[r²SCAN+D3(BJ)] Ba3SiS3O2 (Cmm2, No. 35): cell volume = 454.6 Å³, number of formula units Z = 2, volume per atom = 25.26 Å³